Computed values

We ran r2SCAN on Ca2YSnO (#123) and found that its ΔHf is -1.68 eV/atom.

We ran r2SCAN+U+rVV10 on Na2MnCl4 (#65) and found that its electron effective mass for density of states calculations is 4.9 m0, its effective DOS Nc (T = 300 K) is 2.7e+20 per cm³, its E(next same-spin CB) − E(lowest CB) is 0.39 eV, its effective hole mass is 2.6 m0, its DOS effective mass m*_DOS (holes) is 6.7 m0 and its effective density of states in the valence band at 300 K is 4.4e+20 per cm³.